[HSE06+BSE] NbO2F [Imma]: E_b^exc of the direct-exciton ground state = 0.445 eV, lowest bright exciton energy = 3.022 eV, RI at 589 nm (incl. excitons) = 2.359
[HSE06 with spin–orbit coupling] wurtzite BeTe [P63mc], electrons: S at carrier concentration 1e+18 cm⁻³ and T = 300 K = -549 uV/K, S at carrier concentration 1e+19 cm⁻³ and T = 300 K = -353 uV/K, S at carrier concentration 1e+20 cm⁻³ and T = 300 K = -179 uV/K, S at carrier concentration 1e+21 cm⁻³ and T = 300 K = -77 uV/K
[DFT-r2SCAN] Zr9V4S [Cmcm]: Zr 4d PDOS per atom integrated over occupied states = 3.1, occupied Zr 4d band center relative to the Fermi level = -1.41 eV, V 3d PDOS per atom integrated over occupied states = 3.9, occupied V 3d band center relative to the Fermi level = -1.16 eV, S 3p PDOS per atom integrated over occupied states = 4.5, occupied S 3p band center relative to the Fermi level = -5.91 eV
[DFT-r2SCAN] NbFeRuIr [Pmmm]: largest sphere-integrated spin magnetic moment = 2.92 μ_B
[DFT-r2SCAN] ordered PdIn0.25Al0.75 [R-3m]: zz component of the In electric-field-gradient tensor in its principal axis system = 0.25 ×10²¹ V/m², indium electric field gradient (EFG) asymmetry parameter = 0.00, In quadrupolar coupling constant C_Q (absolute value) = 4.73 MHz, In NQR frequency ν_NQR (highest line) = 0.788 MHz
[DFT-r2SCAN] lutetium calcium oxyborate (Ca4LuO(BO3)3) [Cm]: √⟨u²⟩ per Cartesian component for Ca at 298 K = 0.093 Å, √⟨u²⟩ per Cartesian component for Lu at 298 K = 0.075 Å, √⟨u²⟩ per Cartesian component for B at 298 K = 0.081 Å, √⟨u²⟩ per Cartesian component for O at 298 K = 0.104 Å
[r²SCAN+rVV10] CsAuI4 [C2/c]: avg. Bader vol. (Cs) = 39.0 Å³, avg. Bader vol. (Au) = 26.6 Å³, avg. Bader vol. (I) = 47.3 Å³
[r²SCAN+rVV10] YCuAlP [P4/nmm]: formation energy per atom = -1.01 eV per atom
[DFT-r2SCAN] BaRh2B2 [Fddd]: worst-axis resistivity scaling figure of merit ρ_0 × λ = 42.7 ×10⁻¹⁶ Ω m²
[DFT-r2SCAN] NbRhIrGa [I-4m2]: worst-axis resistivity scaling figure of merit ρ_0 × λ = 47.2 ×10⁻¹⁶ Ω m²
[r²SCAN+rVV10 with HSE06 band edges] rock-salt MgO(100) with a cubic PbS(100) overlayer: valence-band offset (PbS minus MgO) = 1.74 eV, conduction-band offset (PbS minus MgO) = -4.51 eV
[DFT-PBEsol] KInH2 [Cmcm]: effective mass of electrons = 0.12 m₀